DFT results

- Ca-La-Pt compound Ca₃La₃Pt₄ (space group R3̄): r²SCAN+rVV10 magnetic moment 0.00 μB per atom